Simulation summary

We ran r²SCAN on V2Fe3Pt3 (Pmmm) (remark: doubtful) and found that its cell volume V (8 atoms) is 109.2 Å³ and its volume per atom is 13.65 Å³. We ran DFT-LDA on CH<sub>4</sub>N<sub>2</sub>Se (No. 26) and found that its unit cell volume (Z = 4) is 344.8 Å³. We ran GGA-PBEsol on CdK<sub>2</sub>S<sub>4</sub>Sn (No. 121) and found that its unit cell volume is 397.1 Å³ and its number of formula units Z is 2. We ran GGA-PBEsol on F<sub>18</sub>La<sub>5</sub>Lu (No. 1) and found that its cell volume V is 312.0 Å³ and its number of formula units Z is 1. When O<sub>6</sub>Pb<sub>2</sub>ScTa (No. 127) is calculated with HSE, the cell volume (20 atoms) is 267.4 Å³. We ran DFT-LDA on InGa3As3Sb (P3m1) and found that its unit-cell volume is 199.0 Å³ and its number of formula units Z is 1. When AgBiZn (No. 12) is calculated with N12 (remark: doubtful), the unit cell volume is 263.4 Å³ and the number of atoms in the cell is 12. When ordered Sn<sub>0.25</sub>Ge<sub>0.25</sub>Si<sub>0.5</sub>O<sub>2</sub> (No. 6) is calculated with GGA-PBEsol, the unit-cell volume is 111.4 Å³ and the number of atoms in the cell is 12. When LiCoP2O7 (P1) is calculated with r²SCAN+U, the volume of the conventional unit cell is 114.1 Å³, the number of atoms in the cell is 11 and the volume per atom is 10.37 Å³. We ran GGA-PBEsol on Co<sub>2</sub>ErZr (No. 225) and found that its conventional cell volume is 259.2 Å³ and its number of formula units Z is 4. We ran r²SCAN on AlInO<sub>3</sub> (No. 194) and found that its unit cell volume (Z = 2) is 108.7 Å³ and its volume per atom is 10.87 Å³. When Pt<sub>2</sub>SSe<sub>3</sub> (No. 156) is calculated with PBE+D3(BJ), the unit cell volume is 114.6 Å³ and the number of formula units Z is 1.